{"formula": "strontium palladium arsenide SrPd6As4", "sg": "P-6m2", "xc": "r2SCAN meta-GGA", "lightness in the CIE L*a*b* color space": 75, "color coordinate a*": 5, "color parameter b*": 8, "C* (CIELAB color)": 9}
{"formula": "Ru2ZrIn intermetallic", "sg": "P4/mmm", "xc": "r2SCAN meta-GGA", "lightness in the CIE L*a*b* color space": 75, "color coordinate a*": -2, "color parameter b*": 0.00, "C* (CIELAB color)": 2}
{"formula": "strontium nickel copper silicide SrNiCuSi2", "sg": "I-4m2", "xc": "r2SCAN meta-GGA", "lightness in the CIE L*a*b* color space": 66, "color coordinate a*": 7, "color parameter b*": -5, "C* (CIELAB color)": 8}
{"formula": "yttrium silicide YSi3", "sg": "I4/mmm", "xc": "r2SCAN meta-GGA", "lightness in the CIE L*a*b* color space": 83, "color coordinate a*": 1, "color parameter b*": 1, "C* (CIELAB color)": 1}
{"formula": "Pt2Ag5", "sg": "C2/m", "xc": "r2SCAN meta-GGA", "lightness in the CIE L*a*b* color space": 81, "color coordinate a*": 0.00, "color parameter b*": 5, "C* (CIELAB color)": 5}
{"formula": "Ru6Ga5Al intermetallic", "sg": "Cmmm", "xc": "r2SCAN meta-GGA", "lightness in the CIE L*a*b* color space": 61, "color coordinate a*": 4, "color parameter b*": -17, "C* (CIELAB color)": 17}
{"formula": "calcium magnesium germanide Ca2MgGe2", "sg": "P4/mbm", "xc": "r2SCAN meta-GGA", "lightness in the CIE L*a*b* color space": 67, "color coordinate a*": 0.00, "color parameter b*": -8, "C* (CIELAB color)": 8}
{"formula": "lanthanum rhodium arsenide La3Rh4As4", "sg": "Immm", "xc": "r2SCAN meta-GGA", "lightness in the CIE L*a*b* color space": 74, "color coordinate a*": 1, "color parameter b*": 1, "C* (CIELAB color)": 2}